Calculated properties

When orthorhombic WRhPd (Imm2) is calculated with anisotropic Eliashberg theory in r2SCAN, the Tc within anisotropic Migdal-Eliashberg theory at the r2SCAN level is 1.1 K.